Compound	Space group	System	Functional	Work function Φ [eV]
NiMo2WB3	Cmcm	(113) surface, non-spin-polarized	r2SCAN	4.9
IrDy6Se5	C2/m	(010) surface	r2SCAN	2.9